* Sr3Ga2P4 in C2/c, electrons: r2SCAN + spin-orbit coupling maximum PF/τ at 300 K 16 ×10¹⁰ W/(m K² s), maximum PF/τ at 600 K 33 ×10¹⁰ W/(m K² s), maximum PF/τ at 900 K 43 ×10¹⁰ W/(m K² s)
* Pd3SrS4 in #223: r2SCAN meta-GGA DOS at the Fermi level 0.056 per eV per atom